According to HSE12s, La2Ag2O5 [C2/m, #12] (at 4 GPa) has a computed electronic band gap of 0.0 eV.
At the r2SCAN + SOC level, La(BF4)3 [P6_3/m, #176] shows a spin-orbit-induced spin splitting in the valence band of 0.00 meV, a VB spin-splitting coefficient α of 0.00 eV Å, a spin splitting of the conduction band of 0.00 meV and a linear spin-splitting coefficient of the conduction band of 0.00 eV Å.
According to DFT-r2SCAN, the (11-1) surface of BaPt2Sb2 [C2/m] (ending in half a plane of Ba over Pt) has a work function Φ of 2.7 eV.
According to DFT-r2SCAN, ZnIn2 [Fm-3m, #225] has a L* of 94, an a* coordinate in CIELAB color space of -2, a b* of 6 and a C* of 7.
At the DFT-r2SCAN level, YSc3C2Te2 [P3m1] shows a real part of the dielectric function at 633 nm of 11 and an absorptive part ε_2 of the complex permittivity for 633 nm light of 11.
At the DFT-PBEsol level, Mg2Co2Ga3 [C2/m, #12] shows a volume of 15 Å^3/atom.
At the DFT-r2SCAN level, La2YPt4Ga3 [P-4m2, #115] shows an unscreened Drude plasma frequency ħω_p of 3.86 eV, a lowest principal unscreened plasma frequency of 2.40 eV, a lowest plasmon energy of 13.12 eV, a −ε′/ε″ (633 nm) of 0.12, a solar absorptance at zero transmittance of 44 % and a daylight transmittance of a 10 nm film of 34 %.
At the r2SCAN+rVV10 level, the (001) surface of Ta3Te2 [I4/mmm] (ending in Te over Ta) shows a cleavage energy per unit area of 31.4 meV Å⁻² and a mean tensile surface stress (τ_11 + τ_22)/2 of 0.0 N/m.
At the DFT-r2SCAN level, a single copper impurity atom in Mo3Al8 [C2/m, #12] (remark: it replaces Al; with a chemical potential of -0.44 eV for the replaced atom) shows an enthalpy of solution from the pure element of 0.27 eV.
According to DFT-HSE06, substitutional oxygen on the fluorine site (O_F) in AcSF [P4/nmm, #129] has a (-/+) level relative to the valence band maximum of 0.84 eV and a (-/+) level's depth below the conduction band minimum of 2.07 eV.
According to r2SCAN+rVV10, the (110) surface of AgInTeS [Cc] (ending in Ag over Te, from the bulk band edges) has a conduction band minimum below the vacuum level of 4.8 eV.
According to HSE06 + SOC, holes in Ge(PO4)F [Pnma, #62] has a 900 K Seebeck coefficient when doped to 1e+18 carriers per cubic centimeter of 818 uV/K, a 900 K Seebeck coefficient when doped to 1e+19 carriers per cubic centimeter of 619 uV/K, a 900 K Seebeck coefficient when doped to 1e+20 carriers per cubic centimeter of 420 uV/K and a 900 K Seebeck coefficient when doped to 1e+21 carriers per cubic centimeter of 220 uV/K.
At the r2SCAN+rVV10 level, Be2AlSbTe2 [P6_3mc, #186] shows a net magnetic moment μ of 0.0 μ_B/atom.
According to DFT-r2SCAN, CdZnS2 [P-4m2, #115] has an enthalpy of formation of -0.9 eV atom⁻¹.
At the r2SCAN+rVV10 shifted to the HSE06 gap level, BiInSnBr6 [P-31c, #163] shows a computed E_onset − E_g of 0.14 eV, an E_onset (direct absorption, α = 10/μm) of 3.04 eV, an optical absorption coefficient for vertical transitions at a wavelength of 589 nm of 0.65 per μm and an ideal solar cell efficiency η (thickness L = 0.5 μm, direct absorption) of 17.1 %.
According to DFT-HSE06, KTl2CuCl5 [Ibam, #72] has a computed electronic band gap of 1.1 eV.
According to r2SCAN+U, the random-alloy phase of BaNixCo1−xO3 (x = 0.5) [P6_3/mmc, #194] has an enthalpy of formation of -1.9 eV atom⁻¹.
At the DFT-r2SCAN level, the (100) surface of NiPt3Si4 [P21/m] (ending in half a plane of Si over Si and Ni2Pt2) shows a work function Φ of 5.0 eV.
According to r2SCAN+U, Mg3FeAl8Si10O36 [C2] has a V_zz(Fe) of 16.4 ×10²¹ V/m² and a quadrupole asymmetry parameter for iron of 0.63.
At the rVV10 level, YHBrI [P6_3mc, #186] (at 1 GPa) shows a min. optical phonon freq. at Γ (imag. as negative) of 22.77 cm-1.
According to r2SCAN+D3(BJ), VSnSe3Te [Pm, #6] has an enthalpy of formation of -0.5 eV atom⁻¹.
According to r2SCAN+rVV10, P4_2/mnm TiO2(100) grown on P4_2/mnm GeO2(100) has a work per unit area to separate the interface into two free surfaces of 2.74 J/m², a minimum atom–atom distance between film and substrate of 1.89 Å and an interface dipole potential step ΔV of -0.97 eV.
According to DFT-r2SCAN, BaNiPaS3 [Cmcm, #63] has an electron DOS effective mass of 2.0 m_e, a CB effective density of states at 300 K of 7e+19 cm⁻³, an energy separation to the next conduction band of the same spin of 0.00 eV, an effective mass of a hole (m*_h) of 2.0 m_e, a DOS effective mass m*_DOS (holes) of 3.4 m_e and an effective density of states in the valence band at 300 K of 1.6e+20 cm⁻³.
According to BEEF-vdW, Fe2Rh8Zn2SnPb3 [I4/mmm] (remark: doubtful: it includes the strain energy of another functional's geometry) has an enthalpy of formation of -0.1 eV atom⁻¹.
At the r2SCAN shifted to the HSE06 gap level, HgPaF6 [Fm-3m, #225] shows an optical absorption coefficient for vertical transitions at a wavelength of 589 nm of 0.00 per μm and an ideal solar cell efficiency η (thickness L = 0.5 μm, direct absorption) of 0.0 %.
At the DFT-r2SCAN level, Ca3Ag2Zn4 [C2/m, #12] shows a V_zz(Ag) of 7.77 ×10²¹ V/m² and a quadrupole asymmetry parameter for silver of 0.34.
According to DFT-r2SCAN, La15FeGe9 [P6_3mc, #186] has an occupation n_4s per Ge atom of 1.4, a DOS-weighted average of E − E_F over occupied Ge 4s states of -7.87 eV, an occupation n_4p per Ge atom of 3.0 and a DOS-weighted average of E − E_F over occupied Ge 4p states of -1.71 eV.
At the r2SCAN shifted to the HSE06 gap level, Ba(BF4)2 [C2/m] shows a long-wavelength refractive index of 1.41, an ion-clamped dielectric constant of 1.99, a n(589 nm) of 1.41, a zero-frequency electronic birefringence Δn(0) of 0.006, a birefringence at 589 nm of 0.006 and a ν_d of 140.
According to DFT-r2SCAN, Rh2PdSi [P4/mmm, #123] has an enthalpy of formation of -0.5 eV atom⁻¹.
According to r2SCAN+U, Ba2CoRuO6 [Cm, #8] has a volume of 13 Å^3/atom.
According to r2SCAN+U+rVV10, InVBr3 [Pnma, #62] has a d_NN(V–Br) of 2.62 Å and a d_NN(In–Br) of 3.16 Å.
According to DFT-r2SCAN, LuScO4 [Cm, #8] (remark: doubtful) has an electron band mass of 3.83 m_e.